Calculated properties

At the r2SCAN level, SnN2 [Pa-3, No. 205] (at T = 600 K) shows a lattice thermal conductivity of 25 W/(m K), an isotopically pure lattice thermal conductivity of 26 W/(m K), a lattice thermal conductivity in 100 nm grains of 12 W/(m K), a lattice thermal diffusivity of 7.3 mm²/s, an isochoric heat capacity of 3.37 MJ/(m³ K) and a heat capacity weighted anharmonic linewidth percent of frequency of 1.5.

At the r2SCAN+rVV10 level, CsGdTe4 [P4/nbm, No. 125] (at T = 300 K) shows a lattice thermal conductivity of 1.1 W/(m K), an isotopically pure lattice thermal conductivity of 1.1 W/(m K), a lattice thermal conductivity in 100 nm grains of 0.83 W/(m K), a lattice thermal diffusivity of 1.0 mm²/s, an isochoric heat capacity of 1.09 MJ/(m³ K) and a heat capacity weighted anharmonic linewidth percent of frequency of 2.3.

According to r2SCAN, Cu2MnSiS4 [I-42m, No. 121] (at T = 600 K) has a lattice thermal conductivity of 2.5 W/(m K), an isotopically pure lattice thermal conductivity of 2.5 W/(m K), a lattice thermal conductivity in 100 nm grains of 1.6 W/(m K), a lattice thermal diffusivity of 1.1 mm²/s, an isochoric heat capacity of 2.18 MJ/(m³ K) and a heat capacity weighted anharmonic linewidth percent of frequency of 6.2.

At the r2SCAN level, silver orthosilicate [P42/n, No. 86] (at T = 300 K) shows a lattice thermal conductivity (a) of 1.1 W/(m K), a lattice thermal conductivity (b) of 1.1 W/(m K) and a lattice thermal conductivity (c) of 0.82 W/(m K).